{"compound": "Ba2IrZnO6", "space_group": "Fm-3m", "method": "DFT-LDA", "remark": "not the ground state", "total magnetic moment [μB per formula unit]": 1.92}
{"compound": "La2SnTe", "space_group": "C2/c", "method": "r2SCAN+rVV10", "total magnetic moment [μB/formula unit]": 0.00}
{"compound": "LuOBr", "space_group": "P4/nmm", "method": "optB86b-vdW", "total spin moment [μB/formula unit]": 0.00}
{"compound": "RbLa4Sb3S2", "space_group": "R3m", "method": "r2SCAN+rVV10", "magnetic moment [μB/formula unit]": 0.00}